lanthanum iridium telluride La₂Ir₂Te (space group P6₃/mmc); r2SCAN+rVV10; ħω_p: 1.71 eV; rms electron group velocity at E_F: 3.31 ×10⁵ m/s; product of resistivity and mean free path: 63.8 ×10⁻¹⁶ Ω m²; ω_p,min: 1.67 eV; max. plasma freq.: 1.77 eV; resistivity–mean free path product along the best axis: 52.8 ×10⁻¹⁶ Ω m²
BaSrCa₂Cu intermetallic (space group P4/mmm); r2SCAN; ħω_p: 2.72 eV; rms electron group velocity at E_F: 4.13 ×10⁵ m/s; product of resistivity and mean free path: 29.1 ×10⁻¹⁶ Ω m²; ω_p,min: 2.66 eV; max. plasma freq.: 2.75 eV; resistivity–mean free path product along the best axis: 28.9 ×10⁻¹⁶ Ω m²
MgCoSi3 (space group Cmmm); r2SCAN; ħω_p: 4.69 eV; rms electron group velocity at E_F: 5.84 ×10⁵ m/s; product of resistivity and mean free path: 13.6 ×10⁻¹⁶ Ω m²; ω_p,min: 3.00 eV; max. plasma freq.: 5.47 eV; resistivity–mean free path product along the best axis: 10.3 ×10⁻¹⁶ Ω m²
ScMg₃Pd₆ intermetallic (space group P2₁/m); r2SCAN; ħω_p: 3.88 eV; rms electron group velocity at E_F: 5.85 ×10⁵ m/s; product of resistivity and mean free path: 20.5 ×10⁻¹⁶ Ω m²; ω_p,min: 3.28 eV; max. plasma freq.: 4.23 eV; resistivity–mean free path product along the best axis: 17.8 ×10⁻¹⁶ Ω m²
titanium cobalt germanide TiCo₄Ge₆ (space group I4̄2m); r2SCAN; ħω_p: 2.66 eV; rms electron group velocity at E_F: 2.89 ×10⁵ m/s; product of resistivity and mean free path: 21.6 ×10⁻¹⁶ Ω m²; ω_p,min: 2.25 eV; max. plasma freq.: 3.34 eV; resistivity–mean free path product along the best axis: 14.8 ×10⁻¹⁶ Ω m²
La₂Ir₂Si₂B (space group C2/m); r2SCAN; ħω_p: 2.56 eV; rms electron group velocity at E_F: 3.73 ×10⁵ m/s; product of resistivity and mean free path: 30.8 ×10⁻¹⁶ Ω m²; ω_p,min: 1.69 eV; max. plasma freq.: 3.13 eV; resistivity–mean free path product along the best axis: 20.4 ×10⁻¹⁶ Ω m²
Sc4Pd3Cu (space group P4/mmm); r2SCAN; ħω_p: 5.26 eV; rms electron group velocity at E_F: 5.71 ×10⁵ m/s; product of resistivity and mean free path: 10.6 ×10⁻¹⁶ Ω m²; ω_p,min: 3.62 eV; max. plasma freq.: 5.92 eV; resistivity–mean free path product along the best axis: 8.50 ×10⁻¹⁶ Ω m²
vanadium chromium indium carbide V₃CrIn₂C₂ (space group P3m1); r2SCAN; ħω_p: 2.24 eV; rms electron group velocity at E_F: 2.66 ×10⁵ m/s; product of resistivity and mean free path: 28.1 ×10⁻¹⁶ Ω m²; ω_p,min: 0.77 eV; max. plasma freq.: 2.69 eV; resistivity–mean free path product along the best axis: 19.5 ×10⁻¹⁶ Ω m²